1. ZnSr3Ba4 [P4/mmm, tetragonal]: r2SCAN unit-cell volume (8 atoms) 434.6 Å³
2. MnAl2Si [P63/mmc]: r2SCAN+rVV10 volume of the unit cell (8 atoms) 108.6 Å³
3. RuBaP [P4/nmm, tetragonal]: PBEsol conventional cell volume 157.1 Å³, number of formula units Z 2
4. TaBiBa2O6 [R-3, rhombohedral]: r2SCAN unit-cell volume (hexagonal axes) 474.3 Å³, number of atoms in the cell 30
5. GaRh2Ti [I4/mmm, tetragonal]: PET-OMat-S (machine-learned potential) conventional cell volume (Z = 2) 115.0 Å³
6. In5AlNi2Co4 [I4/mmm, tetragonal]: r2SCAN unit cell volume 343.2 Å³, number of formula units Z 2
7. AlGa2N2Sb [I-4m2, tetragonal]: PBE volume of the conventional unit cell (12 atoms) 196.9 Å³
8. Ca5MgCd4O10 [C2/m]: r2SCAN+rVV10 unit cell volume 514.0 Å³, number of atoms in the cell 40